According to r2SCAN+rVV10, orthorhombic TiMnAu4 in Cmmm, No. 65 (remark: another spin order may be lower) has a magnetic moment of 4.72 μB per formula unit.
At the r2SCAN+rVV10 level, orthorhombic Sc3PN in Cmcm, No. 63 shows a total spin moment of 0.00 μB per formula unit.
According to PBEsol, monoclinic Fe5Pb in P2/m, No. 10 (remark: another spin order may be lower) has a total magnetic moment of 11.20 μB per formula unit.
At the r²SCAN level, Hf2C in R-3m shows a net moment of 0.00 μB/formula unit.